Computed values

| crystal | symmetry | case | functional | remark | result |
|---|---|---|---|---|---|
| Ga5P2As2Sb | R3m | - | PET-MAD-S 1.6 (machine-learned potential) | - | frequency of the lowest Γ-point optical mode (negative values denote imaginary frequencies) 43.59 cm-1; average lattice thermal conductivity at 300 K 20.86 W/(m K); lattice thermal conductivity perpendicular to the c axis at 300 K 24.34 W/(m K); κ_L along the c axis at 300 K 13.90 W/(m K); direction-averaged lattice contribution to the thermal conductivity at 300 K with every element isotopically pure 21.33 W/(m K) |
| Cu(001)/rock salt-type HfN(001) | - | - | r²SCAN+rVV10 | - | work of separation 2.66 J/m^2; W_adh (upper limit 2 × metal surface energy) 2.66 J/m^2; θ_c 71.4 deg; metal–substrate distance 2.34 Å |
| NaYW2O8 | I-4 | - | r2SCAN | - | Y 4d orbital occupancy per atom 1.1; normalized first moment of the occupied Y 4d projected density of states about the VBM -3.08 eV; W 5d orbital occupancy per atom 3.1; normalized first moment of the occupied W 5d projected density of states about the VBM -3.82 eV; O 2p orbital occupancy per atom 4.8; normalized first moment of the occupied O 2p projected density of states about the VBM -2.17 eV |
| YSc6Hf2 | P-6m2 | - | r2SCAN | - | average Bader volume of Y 28.4 Å³; average Bader volume of Sc 20.8 Å³; average Bader volume of Hf 34.5 Å³ |
| Ba3P2Se8 | P21/c | As_Se, site 4e at 0.12 0.55 0.15 | r²SCAN+rVV10 with HSE06 band edges | - | unpaired electron number in the q = +2 state 1; unpaired electron number in the q = +1 state 0.00; unpaired electron number in the q = 0 state 1; unpaired electron number in the q = -1 state 0.00 |
| Ba3Co2RuO9 | Cm | - | r²SCAN+U | - | rms atomic displacement of barium per Cartesian direction at 298 K 0.085 Å; rms atomic displacement of cobalt per Cartesian direction at 298 K 0.061 Å; rms atomic displacement of ruthenium per Cartesian direction at 298 K 0.059 Å; rms atomic displacement of oxygen per Cartesian direction at 298 K 0.087 Å |
| LaAg3Ga2 | C2/m | - | r2SCAN | - | electric field gradient V_zz at La 3.33 ×10²¹ V/m²; quadrupole asymmetry parameter for lanthanum 0.49; magnitude of C_Q(La) 16.6 MHz; highest ν_NQR(La) 3.46 MHz |
| Ni5Ag | P4/mmm | on the lattice of Pd5Ag | r2SCAN | doubtful: a control may not isolate what it is meant to, or may not be quite as described | frequency of the lowest Γ-point optical mode (negative values denote imaginary frequencies) -63.59 cm-1 |
| MgCu2GeSe4 | I-4 | - | SOGGA | - | median energy of optical excitations 2.978 eV |
| ErBiCl6 | C2 | - | HSE06 | 4f levels left out | computed minimum direct band gap 5.09 eV; bandgap calculated with spin–orbit coupling (SOC) 4.01 eV |
| Mg2Ni2Sn | Immm | - | r2SCAN | - | density of states at the Fermi level with spin-orbit coupling 0.42 per eV per atom |
| monoclinic hafnium dioxide | - | Ca_Hf–W_Hf center | r2SCAN | the host may rearrange around Ca_Hf–W_Hf(+3); the host may rearrange around Ca_Hf–W_Hf(+2) | (+3/+2) thermodynamic transition level above the valence band edge -0.30 eV |